[r2SCAN+D4] P (elemental phosphorus) (#164): conventional cell volume = 43.00 Å³, number of atoms in the cell = 2, volume per atom = 21.50 Å³
[r2SCAN+rVV10] potassium copper sulfide KCuS (#155): conventional cell volume (hexagonal axes, 27 atoms) = 676.6 Å³, volume per atom = 25.06 Å³
[rev-vdW-DF2] anorpiment (diarsenic trisulfide): conventional cell volume = 485.2 Å³, number of formula units Z = 4
[MS-PBEl] Ir-Cu-Al compound IrCuAl4 (#97): conventional cell volume = 181.4 Å³, number of formula units Z = 2
[rVV10] C8H6I2N2 (#29): conventional cell volume = 939.3 Å³, number of formula units Z = 4
[DFT-PBE] BaZnSe2O6 (#2): conventional cell volume = 450.6 Å³, number of formula units Z = 2, volume per atom = 22.53 Å³
[DFT-r2SCAN] Al4BNPAs3 (Cm): conventional cell volume = 360.5 Å³, number of formula units Z = 2
[DFT-r2SCAN] Rb2K3NaF6 (C2/m): conventional cell volume = 454.8 Å³, number of formula units Z = 2
[r2SCANh] CdMgSr2As2Se (#160): conventional cell volume (hexagonal axes, Z = 3) = 564.9 Å³
[PET-OMAD-S (machine-learned potential)] hafnium tin sulfide HfSn3S8 (#3): conventional cell volume (12 atoms) = 262.1 Å³, volume per atom = 21.84 Å³
[MACE-MPA-0 (machine-learned potential)] Nb4B2SnSe (#187): conventional cell volume = 125.8 Å³, number of atoms in the cell = 8, volume per atom = 15.73 Å³
[BEEF-vdW] MgCu2SnSSe3 (Cm): conventional cell volume = 390.0 Å³, number of atoms in the cell = 16